{"formula": "DyCu3B2", "sg": "P6/mmm", "xc": "PBEsol", "remark": "another spin order may be lower", "magnetic moment [μB/formula unit]": 4.89}
{"formula": "BeIF", "sg": "P2_1/c", "xc": "r2SCAN+rVV10", "net magnetic moment [μB per formula unit]": 0.00}
{"formula": "K2Sc3InSe6", "sg": "C2/m", "xc": "r2SCAN", "total spin moment [μB per formula unit]": 0.00}
{"formula": "MgCrO4", "sg": "P-1", "xc": "r2SCAN", "total magnetic moment [μB per formula unit]": 0.00}